Q: What does r2SCAN give for monoclinic CuPdTe$_4$ (P2/m, #10)?
A: The shear modulus is 24.9 GPa, the modulus of elasticity is 65.7 GPa, the Poisson's ratio is 0.32, the ρ is 7.66 g/cm^3, the B is 60.0 GPa and the universal elastic anisotropy (A$_U$) is 1.2.

Q: What does DD-RSH-CAM give for Si on N's site in α-P3N5 (C2/c) (site 8f at 0.14 0.36 0.9)?
A: The (3+/2+) charge transition level above the VBM is 0.71 eV, the (3+/2+) charge transition level below the CBM is 5.71 eV, the (2+/1+) charge transition level above the VBM is 1.51 eV, the (2+/1+) charge transition level below the CBM is 4.91 eV, the (1+/0) charge transition level above the VBM is 1.85 eV and the (1+/0) charge transition level below the CBM is 4.58 eV.

Task: estimate the G0W0+BSE result for perovskite rubidium calcium hydride (under biaxial strain of +1.6% in the (001) plane).
Answer: binding energy of the lowest zero-momentum exciton 0.687 eV, photon energy of the first optically allowed exciton resonance 5.198 eV and real part of the complex refractive index at 589 nm with excitonic effects 1.815

Q: What does r2SCAN give for the 119Sn Mössbauer spectrum of tetragonal LaCo$_2$Sn$_2$ (P4/nmm, #129)?
A: The mean isomer shift δ with respect to CaSnO$_3$ or SnO$_2$ is 1.75 mm/s.

Task: estimate the PBEsol result for tetragonal CrPt$_3$ (I4/mmm, #139) (udud magnetic order).
Answer: D(E) averaged from about 0.4 eV below to about 0.4 eV above E$_F$ 1.040 states/eV per atom, largest on-site spin moment 2.414 Bohr magnetons and total energy with respect to the solution started from parallel spins -92.74 meV per Cr atom
Experiment gives CrPt3 (Pm-3m) an ordered moment of 2.22 μB (for Cr, 300 K, ordered alloy).

Task: estimate the LDA result for trigonal Bi$_2$H$_2$ClI$_3$ (P3m1, #156).
Answer: lowest optical-branch frequency at the BZ center (negative for an imaginary mode) -243.5 1/cm

Task: estimate the r2SCAN result for hexagonal Y$_5$Si$_3$ (P6$_3$/mcm, #193).
Answer: electron-phonon resistivity at 300 K 130 μΩ-cm
Experiment gives it a resistivity of 102 μΩ cm (293 K).

Q: What does HSE06 give for orthorhombic InGaPAs (Pmm2, #25) (under biaxial strain of +0.8% in the (001) plane)?
A: The calculated lowest direct bandgap is 1.094 eV, the strain energy E$_s$ is 0.998 meV atom⁻¹ and the direction-averaged in-plane stress σ$_{ip}$ (positive for tension) is 0.900 GPa.

Q: What does r2SCAN give for monoclinic calcium pyrotantalate (Ca$_2$Ta$_2$O$_7$) (C2/m, #12) (at a temperature of 300 K)?
A: The 50% thermal conductivity accumulation frequency at 100 nm grain size is 59 1/cm and the 90% thermal conductivity accumulation frequency at 100 nm grain size is 261 1/cm.

Q: What does r2SCAN+rVV10 give for Zr3Te2S4 (P3m1)?
A: The real permittivity ε′ at 633 nm is 4.5 and the imaginary dielectric function ε$_2$(633 nm) is 6.7.

Task: estimate the r2SCAN result for HgSc(CO3)2 (P-1).
Answer: elastic constant C$_{44}$ 17.3 GPa, elastic constant C$_{55}$ 41.2 GPa, elastic constant C$_{66}$ 34.1 GPa, elastic constant C$_{14}$ 0.7 GPa, elastic constant C$_{15}$ 13.7 GPa and elastic constant C$_{16}$ 18.5 GPa

Task: estimate the r2SCAN result for orthorhombic CuAl (Pmma, #51).
Answer: Cu 3d contribution to N(E$_F$) in states per eV per Cu atom 0.051 and Al 3p contribution to N(E$_F$) in states per eV per Al atom 0.12

Q: What does r2SCAN give for La4AuGe3 (Pmm2)?
A: The total spin mag. moment incl. SO coupling is 0.55 μB per formula unit.

Task: estimate the GW (G0W0@PBEsol) result for Se substituting for Sn in rutile SnO2 (P42/mnm) (1 in 8).
Answer: calculated largest gap near E$_F$ 2.749 eV and calculated gap between the highest occupied and lowest unoccupied levels 2.749 eV
Experimentally, SnO2 (P42/mnm) has a band gap of 3.7 eV (n-type).

Q: What does r2SCAN give for monoclinic Ag$_2$Mn$_2$AlS$_6$ (C2/m, #12)?
A: The free-carrier plasma frequency is 1.49 eV, the rms electron group velocity at E$_F$ is 2.94 ×10⁵ m/s, the λ × ρ$_0$ is 74.7 ×10⁻¹⁶ Ω m², the smallest intraband plasma frequency is 1.17 eV, the max. plasma freq. is 1.96 eV and the product of resistivity and electron mean free path along the most favourable axis is 48.9 ×10⁻¹⁶ Ω m².

Q: What does PET-OMat-S (machine-learned potential) give for CrB-type niobium monoboride (under biaxial strain of +4.5% in the (010) plane)?
A: The lowest optical-branch frequency at the BZ center (negative for an imaginary mode) is 180.7 1/cm.

Q: What does r2SCAN give for orthorhombic Ag$_2$RuO$_4$ (Pnma, #62)?
A: The E above hull is 0.0 meV atom⁻¹, the E$_{coh}$ is 3.96 eV per atom and the ρ is 6.97 g/cm^3.

Task: estimate the r2SCAN result for A15 molybdenum.
Answer: real permittivity ε′ at 633 nm -12 and imaginary dielectric function ε$_2$(633 nm) 42

Q: What does r2SCAN give for monoclinic K$_2$Cd$_2$O$_3$ (P2$_1$/c, #14) (at a temperature of 300 K)?
A: The force from third-order IFCs as % of that from second-order IFCs at classical thermal displacements is 27, the percentage contribution of four-phonon processes to the scattering of heat-carrying phonons is 29 and the coherence contribution to lattice thermal conductivity in percent is 37.

Q: What does PBEsol give for v$_{\mathrm{Cu}}$ (q = 0) (8-fold site) in tetragonal TiCu$_5$In$_2$ (P4/mmm, #123) (32-atom supercell)?
A: The D(E) averaged from about 0.4 eV below to about 0.4 eV above E$_F$ is 0.440 states/eV per atom.

Task: estimate the full matrix elements in PBEsol, on HSE06's bands result for tetragonal MgBeSi$_2$P$_4$ (I-4, #82).
Answer: electron mobility μ$_e$ (full matrix elements) 710 cm²/(V s)

Task: estimate the r2SCAN result for tetragonal HfZrGe$_2$O$_8$ (I-4m2, #119) (remark: signs depend on the cell's orientation).
Answer: r51 Pockels coefficient 0.21 pm/V and r13 Pockels coefficient -0.20 pm/V

Task: estimate the SevenNet-0 (machine-learned potential) result for tetragonal BaLa$_2$SnO$_6$ (P4/mmm, #123).
Answer: volume per atom 19 Å³ per atom

Task: estimate the r2SCAN result for orthorhombic PdCuAu$_5$ (Cmmm, #65).
Answer: ρλ product along the least favorable axis 12.8 ×10⁻¹⁶ Ω m²